First-principles data

Compound & Space group & Functional & Computed electronic band gap [eV] \\
\hline
Na3Fe(NH3)(CN)5·7H2O & P-1, no. 2 & HSE06 & 5.51 \\